Calculated properties

crystal & symmetry & functional & result \\
\hline
alpha-HgI2 & P42/nmc & HSE06+D3 & conventional cell volume (Z = 2) 231.4 Å³ \\
Pb2TiSiO6 & Fm-3m & MACE-MPA-0 (machine-learned potential) & conventional cell volume 462.3 Å³; number of formula units Z 4 \\
PSbZn & No. 156 & LDA & conventional cell volume (Z = 1) 57.95 Å³; volume per atom 19.32 Å³ \\
VNb2Rh3 & P4/mmm & SevenNet-l3i5 (machine-learned potential) & conventional cell volume (6 atoms) 91.50 Å³ \\
Pb$_4$Se$_3$Te & No. 47 & PBEsol & conventional cell volume 237.5 Å³; number of formula units Z 1 \\
LiO & No. 12 & r2SCAN & conventional cell volume (8 atoms) 69.88 Å³ \\
Nd5Ge3C & P-31m & r2SCAN & conventional cell volume 468.0 Å³; number of atoms in the cell 18; volume per atom 26.00 Å³ \\
AsGaInSb & No. 25 & PET-OMat-S (machine-learned potential) & conventional cell volume 119.4 Å³; number of formula units Z 1 \\